First-principles data

Q: What does PBEsol give for BaSrCa4P2Bi2 [I4mm]?
A: The unit-cell volume is 707.6 Å³, the number of formula units Z is 2 and the volume per atom is 35.38 Å³.

Q: What does r2SCAN+U give for BaYCuCoO5 [P4mm]?
A: The cell volume (9 atoms) is 113.9 Å³.

Q: What does r2SCAN give for TmCu4Be [R3m]?
A: The volume of the unit cell (hexagonal axes, 18 atoms) is 236.9 Å³.

Task: estimate the PBEsol result for Ca2ScAgS4 [P2/m].
Answer: unit cell volume (8 atoms) 162.5 Å³

Task: estimate the r2SCAN+rVV10 result for In3I2Cl [Cmcm].
Answer: cell volume (24 atoms) 811.2 Å³

Q: What does MACE-MPA-0 (machine-learned potential) give for Cd3Zn3S2Te4 [Cm]?
A: The cell volume V is 713.7 Å³, the number of formula units Z is 2 and the volume per atom is 29.74 Å³.

Task: estimate the SevenNet-l3i5 (machine-learned potential) result for CaNi3 [R-3m].
Answer: unit cell volume (hexagonal axes) 520.7 Å³, number of formula units Z 9 and volume per atom 14.46 Å³

Task: estimate the PBEsol result for Cs2RuF2IBr3 [Fmm2].
Answer: unit cell volume (36 atoms) 1187 Å³

Task: estimate the HSE06 result for Pt5Ge [C2/m].
Answer: unit cell volume (12 atoms) 182.6 Å³ and volume per atom 15.22 Å³

Task: estimate the SOGGA result for LaRuRhSiP [C2].
Answer: unit cell volume (10 atoms) 165.3 Å³

Q: What does optB88-vdW give for LaRu2Ge2 [I4/mmm]?
A: The cell volume V is 194.1 Å³ and the number of atoms in the cell is 10.

Task: estimate the WC result for anosovite-type Ta3N5.
Answer: unit-cell volume (32 atoms) 407.5 Å³

Q: What does r2SCAN give for RuNiSi [F-43m]?
A: The conventional cell volume (Z = 4) is 163.7 Å³.

Q: What does LDA give for Al2B4N3P3 [C222]?
A: The cell volume (24 atoms) is 238.1 Å³.

Task: estimate the r2SCAN result for GdPt2Pb [P63/mmc].
Answer: cell volume V 170.9 Å³ and number of atoms in the cell 8

Task: estimate the TPSSh result for In2SnTe [I-42d].
Answer: unit-cell volume 590.4 Å³, number of atoms in the cell 16 and volume per atom 36.90 Å³

Q: What does SCAN give for V2CoNiSi2 [R3m]?
A: The unit cell volume (hexagonal axes) is 235.6 Å³ and the number of formula units Z is 3.

Q: What does SevenNet-l3i5 (machine-learned potential) give for Mg2HgZnO4 [P4mm]?
A: The volume of the conventional unit cell is 94.53 Å³ and the number of formula units Z is 1.

Q: What does PET-OMat-S (machine-learned potential) give for Sr4In2PN [Amm2]?
A: The cell volume is 490.4 Å³, the number of atoms in the cell is 16 and the volume per atom is 30.65 Å³.

Q: What does HSE06 give for NbAs2 [P6422]?
A: The cell volume (9 atoms) is 148.2 Å³.

Q: What does r2SCAN+rVV10 give for C7H4AgBrO3 [P21/c]?
A: The cell volume V is 727.0 Å³ and the number of atoms in the cell is 64.

Q: What does SCAN give for RhRu2Ag [P3m1]?
A: The cell volume is 56.78 Å³, the number of formula units Z is 1 and the volume per atom is 14.20 Å³.

Q: What does r2SCAN give for HfV3Mo2Ge4 [Amm2]?
A: The volume of the unit cell is 303.6 Å³, the number of atoms in the cell is 20 and the volume per atom is 15.18 Å³.

Task: estimate the r2SCAN result for CaYMg6 [Amm2].
Answer: volume of the unit cell (Z = 2) 414.7 Å³ and volume per atom 25.92 Å³

Task: estimate the PET-MAD-S 1.6 (machine-learned potential) result for chalcopyrite CuGaS2 [I-42d].
Answer: conventional cell volume 298.3 Å³ and number of atoms in the cell 16

Q: What does SOGGA give for MgNb2S4 [Pnnm]?
A: The conventional cell volume is 243.5 Å³ and the number of atoms in the cell is 14.

Q: What does r2SCAN+rVV10 give for MoZn4In8Sn3Sb15Te [Pm]?
A: The volume of the unit cell (Z = 1) is 1044 Å³ and the volume per atom is 32.64 Å³.

Task: estimate the PET-MAD-S 1.6 (machine-learned potential) result for YSeH [P-6m2].
Answer: unit cell volume 49.95 Å³ and number of formula units Z 1

Task: estimate the r2SCAN+D4 result for Bi7IrSb24S48 [P1].
Answer: unit cell volume (80 atoms) 2001 Å³

Task: estimate the r2SCAN+rVV10 result for RbInAs4 [C2].
Answer: unit cell volume (12 atoms) 368.4 Å³

Q: What does r2SCAN give for NaSc2NbO6 [R3]?
A: The cell volume (hexagonal axes, 30 atoms) is 363.8 Å³.

Task: estimate the PET-OMat-S (machine-learned potential) result for NiAs-type MoN [P63/mmc].
Answer: cell volume V (Z = 2) 40.18 Å³